DFT results

A nanosheet of W$_{2}$MoS$_{4}$Se$_{2}$ in Cm (2-layer slab) was studied in PBE+D3(BJ), where its cleavage energy equals 0.59 J/m².

Within PET-MAD-S 1.6+D3(BJ) (machine-learned potential), a nanosheet of In$_{2}$TeSe in P3m1 (1L nanosheet) is found to have a cleavage energy of 0.29 J/m².

A nanosheet of beta-ZrNCl (1L nanosheet) was studied in DFT-LDA, where its cleavage energy equals 0.15 J/m².

A sheet of BiSbTe3 in R3m (2 layers) was studied in PBE+D3(BJ), where its cleavage energy equals 0.47 J/m².

Within PBE+D3(BJ), a sheet of Hf2SSe2Te in Cm (2 layers) is found to have a cleavage energy of 0.43 J/m².

A nanosheet of rhombohedral WS$_{2}$ (2-layer slab) was studied in PET-MAD-S 1.6+D3(BJ) (machine-learned potential), where its cleavage energy equals 0.54 J/m².

Within MACE-MPA-0+D3(BJ) (machine-learned potential), a nanosheet of Ga$_{2}$TeSe in P3m1 (2-layer slab) is found to have a cleavage energy of 0.37 J/m².

A sheet of InGaSe2 in P-3m1 (1 layer) was studied in MACE-MPA-0+D3(BJ) (machine-learned potential), where its cleavage energy equals 0.31 J/m².